| Compound | Space group | Case | Theory | Remark | Result |
|---|---|---|---|---|---|
| SnW2O8 | P2/c | - | DFT-HSE06 | - | magnetic moment 0.0 μB per atom |
| SnPbAuI₇ | No. 1 | - | DFT-PBEsol | doubtful | ⟨ε∞⟩ 9.562; static refractive index n(0) averaged over directions 3.092 |
| CoHfS3 | P-3m1 | - | r2SCAN+rVV10 | - | magnetic moment 0.0 μB per atom |
| zinc-blende ZnPo | - | - | the study of doping limits (r2SCAN, against HSE06's band edges) | - | n-type doping limit below the conduction band minimum -0.70 eV; EF − EV at the p-type doping limit -0.42 eV |
| Sc7Au2Se2 | Imm2 | - | DFT-r2SCAN | - | mean Bader basin volume V_Bader of Sc 13.9 Å3; mean Bader basin volume V_Bader of Au 38.0 Å3; mean Bader basin volume V_Bader of Se 30.4 Å3 |
| Y₂In₃Ge | No. 25 | - | DFT-r2SCAN | - | interband contribution to ε2 at 3 eV 15; interband contribution to ε2 at 5 eV 6.6 |
| Mg₂Hg₃Zn₂Te₇ | No. 160 | -2.25% biaxial strain parallel to (101̄0), zero out-of-plane strain | DFT-HSE06 | - | calculated energy gap 1.0 eV |
| Rb₂HoBiS₄ | No. 10 | - | r2SCAN+rVV10 | - | ΔHf -1.6 eV per atom |
| Cs4CaNi3F12 | R-3m | - | r2SCAN+U and HSE06 | - | frequency of the highest polar LO mode 478 cm⁻¹ |
| Ba₂Cu₃AuSb₄ | No. 115 | - | DFT-r2SCAN | - | DOS at EF with SOC 0.35 per eV per atom |
| Co₃O₂F₄ | No. 4 | - | r2SCAN+U shifted to the HSE06 gap | - | calculated absorption onset relative to the band gap 0.01 eV |
| crystalline Zr₃AlC₄ gate electrode on Al₂O₃, interfacial oxygen 7 nm⁻² | - | - | r2SCAN with HSE06 band edges | a learned potential made the glass; doubtful | Schottky barrier to the valence band 3.909 eV |
| ordered CsBr₀.₇₅I₀.₂₅ | No. 65 | - | DFT-HSE06 | doubtful | reciprocal of the direction-averaged inverse hole effective mass 2.189 m₀ |
| NiAgAl₄ | No. 123 | - | DFT-PBEsol | - | electronic density of states near the Fermi level (within about 0.2 eV) 0.356 states/eV per atom |
| BaIr₂Zn₃ | No. 63 | - | DFT-r2SCAN | - | DOS at EF with SOC 0.50 per eV per atom |
| Ti₂O(PO₄)₂·H₂O | No. 4 | - | DFT-r2SCAN | - | mean Bader basin volume V_Bader of Ti 7.0 Å3; mean Bader basin volume V_Bader of H 1.9 Å3; mean Bader basin volume V_Bader of P 2.7 Å3; mean Bader basin volume V_Bader of O 14.9 Å3 |
| MgSnAsP | No. 24 | Cr replacing Sn (Cr_Sn) | r2SCAN+rVV10 with HSE06 band edges | - | 0–0 transition energy for hole capture starting from charge state -1 1.14 eV; lattice reorganization energy λ (h⁺ capture, initial q = -1) 0.17 eV; average vibrational quantum for hole capture by a center of charge -1 27 meV; lower bound on the HR factor for hole capture at charge -1 6.3; crossing-point barrier for nonradiative multiphonon hole capture by the center in charge state -1 1.37 eV; vertical emission energy for radiative hole capture by the -1 state 0.97 eV |
| YbFe6Ga6 | Immm | - | DFT-r2SCAN | - | Yb 5d contribution to N(EF) in states per eV per Yb atom 0.27; Yb 4f contribution to N(EF) in states per eV per Yb atom 2.05; Fe 3d contribution to N(EF) in states per eV per Fe atom 0.46; Ga 4s contribution to N(EF) in states per eV per Ga atom 0.020; Ga 4p contribution to N(EF) in states per eV per Ga atom 0.19 |
| stannous sulfate (SnSO₄) | No. 2 | n-type conduction | r2SCAN + SOC | - | (S²σ/τ)_max at T = 300 K 7.7 ×10¹⁰ W/(m K² s); (S²σ/τ)_max at T = 600 K 24 ×10¹⁰ W/(m K² s); (S²σ/τ)_max at T = 900 K 41 ×10¹⁰ W/(m K² s) |
| Li₄CuTeO₆ | No. 5 | - | r2SCAN+U | - | E_hull 0.0 meV/atom; theoretical density 4.69 g/cm^3; formation enthalpy with spin-orbit coupling -1.782 eV per atom |
| Sc₃Fe₂RhGe₃ | No. 38 | - | DFT-r2SCAN | - | volume 16 Å³ per atom |
| BaMgVF₆ | No. 163 | - | r2SCAN+U | - | electric field gradient Vzz at F -3.20 ×10²¹ V/m²; asymmetry parameter η of the F EFG tensor 0.90 |
| half-Heusler LuNiBi | - | n-type conduction | HSE06 + SOC | - | thermopower at 300 K for a doping level of 1e+18 cm⁻³ -32 μV K⁻¹; thermopower at 300 K for a doping level of 1e+19 cm⁻³ -219 μV K⁻¹; thermopower at 300 K for a doping level of 1e+20 cm⁻³ -184 μV K⁻¹; thermopower at 300 K for a doping level of 1e+21 cm⁻³ -43 μV K⁻¹ |
| Sc₂Mg₃ | No. 123 | - | DFT-r2SCAN | - | G 29.5 GPa; Young's modulus 73.6 GPa; Poisson coefficient 0.25; theoretical density 2.34 g/cm^3; modulus of hydrostatic compression 48.9 GPa; universal anisotropic index 3.7 |
| Sr₆Sn₂Si | No. 189 | - | DFT-r2SCAN | - | mean Bader charge on strontium atoms 1.27 e; mean Bader charge on tin atoms -2.51 e; mean Bader charge on silicon atoms -2.59 e |
| Ag2MnAlTe4 | I-4 | - | r2SCAN+rVV10 | - | magnitude of CQ(Al) 0.492 MHz; highest Al NQR frequency 0.147 MHz; electric field gradient Vzz at Te 11.6 ×10²¹ V/m²; asymmetry parameter η of the Te EFG tensor 0.16 |
| IrCuAl₂ | No. 67 | - | r2SCAN with the coupling to phonons | - | linear specific heat coefficient at the r2SCAN level 1.01 mJ/(mol K²) |
| CaPdCu₄ | No. 216 | - | DFT-r2SCAN | - | D(EF) 0.26 per eV per atom |
| ordered Ga₀.₈₇₅Al₀.₁₂₅As | No. 216 | - | DFT-r2SCAN | signs depend on the cell's orientation | d14 coefficient for second-harmonic generation -94.7 pm/V |
| Fe3Pd8 | C2/m | - | DFT-r2SCAN | - | magnetic moment 1.1 μB per atom |
| Rb₂LiNbSe₄ | No. 70 | - | r2SCAN+rVV10 | - | a-axis hole effective mass 1.1 m₀; c-axis hole effective mass 1.4 m₀; b-axis hole effective mass 3.9 m₀ |
| LiCdPSe4 | I-4 | - | r2SCAN+rVV10 shifted to the HSE06 gap | - | n(0) 2.34; high-frequency dielectric constant ε∞ 5.46; refractive index at a wavelength of 589 nm 2.48; long-wavelength Δn 0.113; optical birefringence at 589 nm 0.118; Abbe value 12 |